1. tetragonal Sr$_2$CoO$_3$Cl in #107: r²SCAN+U magnetic moment per formula unit 0.00 μB
2. orthorhombic CrVO$_3$F in #63: PBE+U (remark: another spin order may be lower) magnetic moment per formula unit 4.00 μB
3. MnFe2Al in Fm-3m: LAK (remark: not the ground state) magnetic moment per formula unit 8.83 μB
4. orthorhombic sodium iron trifluoride in #63: r²SCAN+U magnetic moment per formula unit 0.00 μB
5. orthorhombic zirconium(II) chloride in #59: r²SCAN+D4 magnetic moment per formula unit 0.00 μB
6. monoclinic Be$_2$(BO$_3$)(NO$_3$) in #4: DFT (r2SCAN) magnetic moment per formula unit 0.00 μB
7. monoclinic In$_7$Ga$_{16}$ReN$_{24}$ in #6: hybrid DFT (HSE06) (remark: the magnetic order is undecided) magnetic moment per formula unit 0.25 μB
8. tetragonal tungsten silicide in #139: DFT (PBEsol) magnetic moment per formula unit 0.00 μB